With r²SCAN, we obtain for Mn3Ir (Cmcm) a bulk elastic modulus of 138 GPa. Calculations on Na on Ga's site in zinc-blende GaAs (F-43m) with DD-RSH-CAM (remark: further charges may be stable) yield an emission FWHM at 300 K for hole capture in charge state -2 of 0.25 eV. Calculations on Dy(SeO3)Cl (Pnma) (T/K = 600) with r²SCAN yield a phonon frequency at 50% of cumulative κ_lat (grain size 100 nm) of 46 1/cm and a phonon frequency at 90% of cumulative κ_lat (grain size 100 nm) of 208 1/cm. Calculations on the (112) surface of Hf3SiO8 (I-42m) (ending in O over O and 2 O, from the bulk band edges) with HSE yield a surface EA of 1.85 eV. Calculations on BaIr2Si2 (I4/mmm) (cell parameters taken from BaCo2Si2) with HSE yield a calculated band gap of 0.00 eV. Calculations on Mn2Fe3Al4 (I4/mmm) with r²SCAN yield a magnetic moment of 0.00 μB per atom. With HSEsol, we obtain for SrO2 (Cmcm) (+1.5% uniaxial strain along [001]) a calculated smallest valence-to-conduction band gap at the same k-point of 4.748 eV. With r2SCAN+rVV10 with HSE06 band edges, we obtain for the trirutile Bi2MgO6(101)/TiO2(101) (P42/mnm) interface a valence band discontinuity ΔEv (positive if higher in Bi2MgO6) of -0.471 eV and a conduction band discontinuity ΔEc (positive if higher in Bi2MgO6) of -2.78 eV. Calculations on LiTlF4 (I41/a) with r²SCAN yield an effective mass of electrons in the (001) plane of 0.65 m_0 and an electron effective mass along c of 0.47 m_0. Calculations on LaGaOS2 (Pbcm) (T/K = 300) with r²SCAN yield a lattice contribution to the thermal conductivity of 2.6 W m⁻¹ K⁻¹, a lattice thermal conductivity κ_pure of isotopically pure material of 2.6 W m⁻¹ K⁻¹, a lattice contribution to the thermal conductivity with 100 nm grains of 2.0 W m⁻¹ K⁻¹, a lattice contribution to the thermal diffusivity of 1.3 mm²/s, a volumetric heat capacity at constant volume of 1.94 MJ/(m³ K) and an anharmonic linewidth/frequency (heat-capacity-weighted, %) of 2.0. Calculations on the Td-WTe2–1L-α-In2Se3 (octahedral In down) interface with r2SCAN+rVV10 yield an unrelaxed work of adhesion of 0.253 J/m2, a height of the monolayer above the substrate surface of 3.43 Å, a work function Φ of the contact of 4.74 eV and a vacuum level shift on adding the 2D layer of -0.799 eV. Calculations on CaFeRh (Imma) with r²SCAN yield a formation energy of -0.19 eV atom⁻¹. Calculations on MnRu2Se5 (Pca21) with r2SCAN+rVV10 yield a largest atomic magnetic moment of 4.13 μ_B, a net magnetization of 0.00 T and a lowest energy among non-FM spin configurations, referenced to FM of -131 meV per magnetic atom. Calculations on Sc2LiGa2 (P4/mbm) with HSE (remark: without LO-TO splitting) yield a highest Γ-point phonon frequency of 406 1/cm. Calculations on Mg2CdO3 (10-10) (P-3m1) (outermost layer O (out of MgO), subsurface Mg (out of MgO) and CdO) with r²SCAN yield a γ_surf of 1.88 J/m2. Calculations on LaAc5P6 (C2/m) with r2SCAN+rVV10 yield a mean atomic volume of 30.5 Å3/atom.